Computed values

r2SCAN gives cubic perovskite PbGeO₃ a cell volume V of 56.65 Å³ and a number of formula units Z of 1.
PBE gives Dy₂Ni₁₂As₇ (dysprosium nickel arsenide) (space group No. 174) a cell volume V (Z = 1) of 290.0 Å³.